{"compound": "vacancy-ordered double perovskite Br₆Rb₂Sn", "method": "r2SCAN", "cell volume V (Z = 4) [Å³]": 1246, "volume per atom [Å³]": 34.62}